First-principles data

* IrRhCoS4 [Imma, No. 74], double counting: following, bands: r2scan, kelvin: 600, wavelength: 633: r²SCAN+DMFT at 600 K with no U on the anions reflectance at 633 nm by DMFT 38 %, absorption coefficient at 633 nm by DMFT 27.0 per μm, photon energy at which an insulator's absorption reaches 5 per μm by DMFT 0.7 eV, solar absorptance of an insulator's 200 nm film by DMFT 93 %